formula  space group  case  method  remark  result
Y3Pt3InSn2  Amm2  -  r2SCAN  -  C44 59.2 GPa; C55 65.9 GPa; C66 65.2 GPa
β-N₄Si₃  P6₃/m  (Si_N + Si_N) complex  r2SCAN  Si_N–Si_N(-4) may not be converged; some electrons of Si_N–Si_N(-4) may be the host's own  charge-state transition level (2−/4−) referenced to the VBM 4.87 eV